Formula  Symmetry  System  Theory  Remark  Result
monoclinic PrGdCl3  C2/m  -  r²SCAN+rVV10  -  electron effective mass m* 3.90 m_0
tetragonal Ta3Ru  P4/mmm  -  DFT (r2SCAN)  -  resistivity–mean free path product along the worst axis 19.8 ×10⁻¹⁶ Ω m²
m-HfO2  -  S_O-Nb_Hf  hybrid DFT (HSE06)  Nb_Hf–S_O(+7) may not be converged; a level of Nb_Hf–S_O may be missing  charge-state transition level (7+/5+) referenced to the VBM 0.63 eV; charge-state transition level (7+/5+) under the CBM 5.06 eV
orthorhombic BaCa2ZnSe4  Cmcm  -  r²SCAN+rVV10  -  electron effective mass m* 0.41 m_0
monoclinic Cd2Sn2SbP3  C2  point defect C_P, site 2b at 0 0.77 0.5, in the growth that favours it most  r²SCAN+rVV10 with HSE06 band edges  -  defect formation energy at the valence band maximum (q = 0) 3.07 eV; defect formation energy at the valence band maximum (q = -1) 3.10 eV
rhombohedral ordered Sr0.5Ca0.5F2  R-3m  -  DFT (r2SCAN)  -  shear modulus G 37.6 GPa; E 97.6 GPa; Poisson's ratio (μ) 0.30; crystal density 3.81 g/cc; K 81.1 GPa; elastic anisotropy (universal index) 0.22
triclinic C16H40As2N2Se6  P-1  -  hybrid DFT (HSE06)  -  theoretical minimum vertical gap between the valence and conduction bands 3.02 eV; theoretical electronic band gap E_g with SOC included 2.96 eV
cubic AlCr5S8  F-43m  -  DFT (r2SCAN)  -  Pugh's ductility index (B/G) 2.26; longitudinal elastic wave velocity (v_l) 6.53 km/s; transverse acoustic velocity 3.45 km/s; mean sound velocity v_m 3.85 km/s; θ_D 436 K; κ_L,min 1.1 W m-1 K-1
B-type Y2O3  -  -  r²SCAN with spin–orbit coupling  -  energy separation of the spin-split valence bands 0.00 meV; valence-band spin-splitting strength α_v 0.00 eV Å; energy separation of the spin-split conduction bands 0.00 meV; coefficient α of the linear-in-k spin splitting in the conduction band 0.00 eV Å
chalcopyrite AgAlS2  -  neutral point defect V_S  r²SCAN+rVV10  -  total magnetic moment change ΔM upon vacancy formation 0.00 μ_B
orthorhombic AgPS  Pnma  at 1.5 GPa  hybrid DFT (HSE06)  -  d_max from Ag to its first coordination shell 2.592 Å; change in cell volume -2.483 %
monoclinic InGaZnO4  P2/m  V_Ga-Li_Zn, an ordered alloy  hybrid DFT (HSE06)  the host may rearrange around Li_Zn–v_Ga(+1); Li_Zn–v_Ga can rearrange into a lower defect; the host may rearrange around v_Ga(0); v_Ga can rearrange into a lower defect  pair binding energy ((Li_Zn–V_Ga)^{•} from Li_Zn^{•} + V_Ga^{×}, positive if bound) 2.19 eV
rhombohedral DyOF  -  point defect N_O, in the growth that favours it most  r²SCAN with HSE06 band edges  further charges may be stable  formation energy with the Fermi level at midgap 1.38 eV
monoclinic KDySiSe4  P21  -  r²SCAN+rVV10  4f levels left out  theoretical band gap 2.60 eV
orthorhombic Rb2GeF4  Cmcm  -  hybrid DFT (HSE06)  -  theoretical band gap 3.78 eV
tetragonal Pd4Se  P-421c  -  DFT (r2SCAN)  -  rms group velocity of electrons at the Fermi energy 3.05 10⁵ m/s; ω_p,a 2.75 eV; b-axis plasma frequency 2.75 eV; c-axis plasma frequency 2.29 eV
rhombohedral Zr5C3N2  R-3m  -  DFT (r2SCAN)  -  interband ε_2 averaged over 800–2500 nm 8.9
tetragonal AgIn2PSe2  I-4m2  point defect Mg_In, in the growth that favours it most  r²SCAN+rVV10 with HSE06 band edges  -  formation energy with the Fermi level at midgap 1.16 eV
Ag2BO2F  Cmcm  holes  HSE06 with spin–orbit coupling  -  Seebeck coefficient S at T = 300 K and doping concentration 1e+18 cm⁻³ 672 μV K⁻¹; Seebeck coefficient S at T = 300 K and doping concentration 1e+19 cm⁻³ 473 μV K⁻¹; Seebeck coefficient S at T = 300 K and doping concentration 1e+20 cm⁻³ 275 μV K⁻¹; Seebeck coefficient S at T = 300 K and doping concentration 1e+21 cm⁻³ 89 μV K⁻¹
triclinic Li4WO5  P-1  point defect Li_i, in the growth that favours it most  r²SCAN with HSE06 band edges  further charges may be stable  formation energy with the Fermi level at midgap -0.50 eV
YNb2Ni9  R-3m  -  DFT (r2SCAN)  -  magnetization M 0.21 μ_B/atom
tetragonal NaBa4Al2B8O18Cl3  P42nm  -  r²SCAN, of the electrons alone, at long wavelengths  -  optical birefringence 0.021; refractive index n 1.662
rhombohedral In2GaAl2P5  R3m  -  DFT (r2SCAN)  -  V/N 22.5 Å3/atom
Gd2Be2GeO7  P-421m  at 300 K  DFT (r2SCAN)  -  a-axis lattice thermal conductivity 5.6 W m-1 K-1; lattice thermal conductivity along the b axis 5.6 W m-1 K-1; lattice thermal conductivity κ_l in the c direction 7.0 W m-1 K-1